Calculated properties

Nb2CP2 [C2/m] was studied in rVV10, where its unit cell volume equals 144.2 Å³ and its number of atoms in the cell equals 10.